Computed values

According to r2SCAN meta-GGA, Al5 Ni2 Ti4 (P2/m) has an energy above hull of 104 meV/atom, a cohesive energy of 4.62 eV/atom, a states at Fermi level of 0.51 per eV per atom, an unenhanced Sommerfeld coefficient of 13.2 mJ/(mol K²) and a density of 4.37 g/cm³.
According to r2SCAN meta-GGA, Ni3 O1 Pd1 (Pm-3m) has an energy above hull of 259 meV/atom, a cohesive energy of 4.39 eV/atom, a states at Fermi level of 0.73 per eV per atom, an unenhanced Sommerfeld coefficient of 8.60 mJ/(mol K²) and a density of 8.94 g/cm³.
At the r2SCAN meta-GGA level, Nb1 Sn1 V4 (F-43m) shows an energy above hull of 103 meV/atom, a cohesive energy of 4.75 eV/atom, a states at Fermi level of 1.43 per eV per atom, an unenhanced Sommerfeld coefficient of 20.16 mJ/(mol K²), a density of 7.53 g/cm³ and a formation energy with spin-orbit coupling of -0.021 eV/atom.
At the r2SCAN meta-GGA level, Ir7 Ru1 (Fm-3m) shows an energy above hull of 6 meV/atom, a cohesive energy of 7.05 eV/atom, a states at Fermi level of 0.83 per eV per atom, an unenhanced Sommerfeld coefficient of 15.60 mJ/(mol K²), a density of 21.26 g/cm³ and a formation energy with spin-orbit coupling of -0.032 eV/atom.
At the r2SCAN meta-GGA level, Au6 Ca1 Pd5 (Cmmm) shows an energy above hull of 27 meV/atom, a cohesive energy of 3.87 eV/atom, a states at Fermi level of 0.35 per eV per atom, an unenhanced Sommerfeld coefficient of 9.8 mJ/(mol K²), a density of 14.36 g/cm³ and a formation energy with spin-orbit coupling of -0.284 eV/atom.
According to r2SCAN meta-GGA, Co1 Cu1 Pd1 (P4/nmm) has an energy above hull of 65 meV/atom, a cohesive energy of 4.26 eV/atom, a states at Fermi level of 0.68 per eV per atom, an unenhanced Sommerfeld coefficient of 4.83 mJ/(mol K²) and a density of 10.05 g/cm³.
At the r2SCAN+rVV10 level, Ce2CuBr8 (P1) shows an energy above hull of 39 meV/atom, a cohesive energy of 3.91 eV/atom, a states at Fermi level of 0.79 per eV per atom, an unenhanced Sommerfeld coefficient of 20.6 mJ/(mol K²) and a density of 4.93 g/cm³.
At the r2SCAN meta-GGA level, Pr6Fe13Ge (I4/mcm) shows an energy above hull of 32 meV/atom, a states at Fermi level of 0.74 per eV per atom, an unenhanced Sommerfeld coefficient of 35.0 mJ/(mol K²), a density of 7.12 g/cm³ and a net moment without 4f moments of 0.00 μB per formula unit.
At the r2SCAN meta-GGA level, Au2 Si4 Y3 Zn2 (Immm) shows an energy above hull of 70 meV/atom, a cohesive energy of 4.37 eV/atom, a states at Fermi level of 0.32 per eV per atom, an unenhanced Sommerfeld coefficient of 8.2 mJ/(mol K²), a density of 7.18 g/cm³ and a formation energy with spin-orbit coupling of -0.670 eV/atom.
According to r2SCAN+rVV10, Ag3CrSe4 (P-43m) has an energy above hull of 203 meV/atom, a cohesive energy of 3.15 eV/atom, a states at Fermi level of 0.52 per eV per atom, an unenhanced Sommerfeld coefficient of 9.84 mJ/(mol K²) and a density of 4.98 g/cm³.
At the r2SCAN meta-GGA level, TiPd6Zn5 (P2/m) shows an energy above hull of 15 meV/atom, a cohesive energy of 3.65 eV/atom, a states at Fermi level of 0.34 per eV per atom, an unenhanced Sommerfeld coefficient of 9.5 mJ/(mol K²) and a density of 9.89 g/cm³.
According to r2SCAN meta-GGA, ScMg2Ni9 (R-3m) has an energy above hull of 13 meV/atom, a cohesive energy of 4.33 eV/atom, a states at Fermi level of 0.66 per eV per atom, an unenhanced Sommerfeld coefficient of 18.6 mJ/(mol K²) and a density of 6.82 g/cm³.
According to r2SCAN meta-GGA, Ca1 Si2 Sr2 (Immm) has an energy above hull of 94 meV/atom, a cohesive energy of 3.46 eV/atom, a states at Fermi level of 0.13 per eV per atom, an unenhanced Sommerfeld coefficient of 1.50 mJ/(mol K²) and a density of 3.07 g/cm³.
According to r2SCAN meta-GGA, Al2 Ca4 N1 (I41/amd) has an energy above hull of 0.0 meV/atom, a cohesive energy of 3.48 eV/atom, a states at Fermi level of 0.27 per eV per atom, an unenhanced Sommerfeld coefficient of 4.41 mJ/(mol K²) and a density of 2.27 g/cm³.
According to r2SCAN meta-GGA, Ge1 Hf6 Sn2 (P-62m) has an energy above hull of 0.0 meV/atom, a cohesive energy of 5.92 eV/atom, a states at Fermi level of 0.33 per eV per atom, an unenhanced Sommerfeld coefficient of 7.02 mJ/(mol K²), a density of 12.06 g/cm³ and a formation energy with spin-orbit coupling of -0.521 eV/atom.
According to r2SCAN meta-GGA, RhNb3Se6 (P6322) has an energy above hull of 26 meV/atom, a cohesive energy of 4.91 eV/atom, a states at Fermi level of 0.45 per eV per atom, an unenhanced Sommerfeld coefficient of 10.5 mJ/(mol K²) and a density of 7.13 g/cm³.
At the r2SCAN meta-GGA level, LaNi2Zn9 (I41/amd) shows an energy above hull of 0.0 meV/atom, a cohesive energy of 2.52 eV/atom, a states at Fermi level of 0.58 per eV per atom, an unenhanced Sommerfeld coefficient of 16.4 mJ/(mol K²) and a density of 7.79 g/cm³.
According to r2SCAN meta-GGA, Co4IrAl5 (P4/mmm) has an energy above hull of 14 meV/atom, a cohesive energy of 5.03 eV/atom, a states at Fermi level of 0.24 per eV per atom, an unenhanced Sommerfeld coefficient of 5.5 mJ/(mol K²), a density of 7.91 g/cm³ and a formation energy with spin-orbit coupling of -0.630 eV/atom.
According to r2SCAN+rVV10, Bi1 Sb2 Sn1 (P4/mmm) has an energy above hull of 42 meV/atom, a cohesive energy of 2.87 eV/atom, a states at Fermi level of 0.52 per eV per atom, an unenhanced Sommerfeld coefficient of 4.88 mJ/(mol K²), a density of 7.88 g/cm³ and a formation energy with spin-orbit coupling of 0.048 eV/atom.
According to r2SCAN meta-GGA, C1 N2 Ti8 (C2/m) has an energy above hull of 86 meV/atom, a cohesive energy of 5.89 eV/atom, a states at Fermi level of 0.40 per eV per atom, an unenhanced Sommerfeld coefficient of 10.3 mJ/(mol K²) and a density of 4.68 g/cm³.
According to r2SCAN meta-GGA, BaAgZnSn2 (I-4m2) has an energy above hull of 9 meV/atom, a cohesive energy of 3.02 eV/atom, a states at Fermi level of 0.32 per eV per atom, an unenhanced Sommerfeld coefficient of 3.75 mJ/(mol K²), a density of 6.87 g/cm³ and a formation energy with spin-orbit coupling of -0.441 eV/atom.
According to r2SCAN meta-GGA, Al3 Ba2 Pd1 (P63/mmc) has an energy above hull of 104 meV/atom, a cohesive energy of 3.57 eV/atom, a states at Fermi level of 0.56 per eV per atom, an unenhanced Sommerfeld coefficient of 7.92 mJ/(mol K²) and a density of 5.01 g/cm³.
According to r2SCAN meta-GGA, Ir4 Y5 Zn1 (P4/mmm) has an energy above hull of 54 meV/atom, a cohesive energy of 5.85 eV/atom, a states at Fermi level of 0.33 per eV per atom, an unenhanced Sommerfeld coefficient of 7.8 mJ/(mol K²), a density of 10.38 g/cm³ and a formation energy with spin-orbit coupling of -0.769 eV/atom.
According to r2SCAN meta-GGA, Ca2 Ni2 Sn1 (Immm) has an energy above hull of 103 meV/atom, a cohesive energy of 3.70 eV/atom, a states at Fermi level of 0.64 per eV per atom, an unenhanced Sommerfeld coefficient of 7.55 mJ/(mol K²), a density of 5.09 g/cm³ and a formation energy with spin-orbit coupling of -0.357 eV/atom.